Computed values

NaPtAg (space group F-43m) was studied in r2SCAN, where its unit-cell volume equals 258.8 Å³ and its number of atoms in the cell equals 12.

Within r2SCAN+rVV10, C₂₄H₃₀S₂Se₄ (space group P1̄) is found to have a volume of the unit cell (60 atoms) of 591.0 Å³.

Ga₂Al₃P₃Sb₂ (space group R3m) was studied in PET-OMAD-S (machine-learned potential), where its unit cell volume (hexagonal axes, 30 atoms) equals 703.2 Å³.

Within r2SCAN, Zr₂NiSi₂ (space group C2/m) is found to have a cell volume of 320.0 Å³ and a number of atoms in the cell of 20.

WC-type tantalum carbide was studied in AM05, where its unit cell volume (Z = 1) equals 22.55 Å³ and its volume per atom equals 11.27 Å³.

Within r2SCAN+D4, MgZn₃S₄ (space group P3m1) is found to have a unit cell volume of 160.7 Å³ and a number of formula units Z of 1.

Within MACE-MPA-0 (machine-learned potential), CoPt₃Ni₄ (space group P4/mmm) is found to have a cell volume (8 atoms) of 103.5 Å³.

La₂RhCu₃Sn₄ (space group P4̄m2) was studied in r2SCAN, where its cell volume V (10 atoms) equals 216.3 Å³.

Within PET-OMat-S (machine-learned potential), ZrMnNi2 (space group Amm2) is found to have a conventional cell volume of 117.4 Å³, a number of atoms in the cell of 8 and a volume per atom of 14.68 Å³.

Within MACE-MPA-0+D3(BJ) (machine-learned potential), RbO₃Cl (space group R3m) (remark: doubtful: it relaxed to a cell whose proportions differ from the given one's by over 8%) is found to have a volume of the unit cell (hexagonal axes) of 283.3 Å³ and a number of atoms in the cell of 15.

Ga₂PAs (space group P3m1) was studied in GFN1-xTB (tight binding), where its volume of the conventional unit cell equals 92.69 Å³ and its number of formula units Z equals 1.

K2MgMnF6 (space group P4/mmm) was studied in r2SCAN+U, where its unit cell volume equals 136.7 Å³ and its number of atoms in the cell equals 10.

Mn3GaN (space group Pm-3m) was studied in PBEsol, where its conventional cell volume (5 atoms) equals 51.89 Å³.

La₂CN₂O₂ (space group P3̄m1) was studied in LDA, where its unit cell volume (7 atoms) equals 110.8 Å³ and its volume per atom equals 15.83 Å³.

YGe₂InTe₅ (space group P3m1) was studied in LDA, where its cell volume equals 257.7 Å³ and its number of formula units Z equals 1.

TiS (space group P-6m2) was studied in r2SCAN+rVV10, where its cell volume equals 29.51 Å³ and its number of atoms in the cell equals 2.